| Compound | Space group | Functional | Result |
|---|---|---|---|
| C11H10N2 | P-1, No. 2 | r²SCAN+rVV10 | distance to the convex hull 260 meV atom⁻¹; cohesive energy 5.04 eV/atom; mass per unit volume 1.33 g/cc |
| Ba3Lu2O6 | I4/mmm | an optimally tuned hybrid (PBE-based) | tuned short-range Fock exchange fraction α 25.5 %; spatial spread of the Wannier orbital on which the hybrid functional is tuned 1.54 Å² |
| Sc3RhGa3Si2 | P31m | r2SCAN | unit-cell parameter a 6.574 Å; cell parameter along the c axis 4.032 Å |
| CsCaCrCl6 | P312, No. 149 | HSE06 | theoretical VBM–CBM gap 4.3 eV |